Calculated properties

rhombohedral NbP<sub>6</sub>O<sub>12</sub> (R-3), under biaxial strain of +1.2% in the (0001) plane; DFT (LDA); density of states N(E) averaged over approximately E<sub>F</sub> ± 0.4 eV 0.280 states/eV per atom